First-principles data

crystal & symmetry & method & result \\
\hline
rhombohedral ScPt2Ga4 & No. 166 & rVV10 & volume per atom 17.6 Å³ per atom \\
orthorhombic Ba5Ru2O10 & No. 20 & DFT-r2SCAN & elastic constant C11 120 GPa; elastic constant C12 53.7 GPa; elastic constant C13 61.0 GPa; elastic constant C22 113 GPa; elastic constant C23 60.2 GPa; elastic constant C33 214 GPa \\
triclinic Ba2CrN3 & No. 2 & DFT-r2SCAN & crystal density 5.68 g/cm³; cohesive energy of the solid 4.70 eV per atom \\
orthorhombic La3SiN4F & No. 62 & DFT-r2SCAN & static k value 29.7 \\